First-principles data

francium beryllium hydride Fr3BeH5 (I4/mcm) / r2SCAN shifted to the HSE06 gap / absorption threshold for vertical transitions at α = 1 μm⁻¹: 3.45 eV / computed absorption onset energy minus bandgap: 0.09 eV / absorption threshold for vertical transitions at α = 10 μm⁻¹: 4.87 eV / 589 nm absorption coefficient due to k-conserving transitions: 0.00 per μm / limiting efficiency of a 0.5-micrometre-thick solar cell based on the direct absorption spectrum: 1.3 %